First-principles data

* CaScO(BO3) [P21/m]: r2SCAN magnetic moment per formula unit 0.00 μB
* CsNaH2 [P4/mmm]: r2SCAN magnetic moment per formula unit 0.00 μB
* Mn3Co2Ni [Cmmm]: PBEsol (remark: another spin order may be lower) magnetic moment per formula unit 12.77 μB
* LaSmTa2O8 [C2]: r2SCAN (remark: 4f moments left out) magnetic moment per formula unit 0.00 μB
* LuPtAl2 [Cmcm]: PBE magnetic moment per formula unit 0.00 μB
* LaFeN2 [P3121]: rSCAN (remark: other calculations of this phase find no net moment) magnetic moment per formula unit 2.81 μB
* LiAgTe [F-43m]: HSEsol magnetic moment per formula unit 0.00 μB
* Er2CoAl4Ge2 [I4/mmm]: r2SCAN (remark: 4f moments left out) magnetic moment per formula unit 0.00 μB
* CaC2O2N2 [R3c]: r²SCAN+rVV10 magnetic moment per formula unit 0.00 μB
* RbCu2TaTe4 [Ama2]: r²SCAN+rVV10 magnetic moment per formula unit 0.00 μB
* Y2PdZn [Fm-3m]: PBEsol magnetic moment per formula unit 0.00 μB
* C16Co2F24Se8 [P-1]: rVV10 (remark: another spin order may be lower) magnetic moment per formula unit 2.0 μB
* BaInCrF7 [C2/c]: PBE+U magnetic moment per formula unit 0.00 μB
* Nb2Fe [I4/mmm]: PBEsol magnetic moment per formula unit 0.72 μB
* VPbO2 [R-3m]: HSE06 (remark: another spin order may be lower) magnetic moment per formula unit 1.95 μB
* BaCrNiAs2 [I-4m2]: LAK (remark: doubtful) magnetic moment per formula unit 2.00 μB
* CoRuSb4 [C2/m]: r2SCAN magnetic moment per formula unit 0.00 μB
* CaLa3Fe2Ti2P2N6 [P4mm]: r2SCAN magnetic moment per formula unit 0.53 μB
* spinel Sn2GeN4: r2SCAN magnetic moment per formula unit 0.00 μB
* KBaCu2Sb2 [P4mm]: r²SCAN+rVV10 magnetic moment per formula unit 0.00 μB
* V2F5 [P21/c]: r²SCAN+U magnetic moment per formula unit 5.00 μB
* Zn(NH2)F [P212121]: r²SCAN+rVV10 magnetic moment per formula unit 0.00 μB
* RbCaBiF6 [P-6]: r2SCAN magnetic moment per formula unit 0.00 μB
* pyrite-type RuSe2: r²SCAN+rVV10 magnetic moment per formula unit 0.00 μB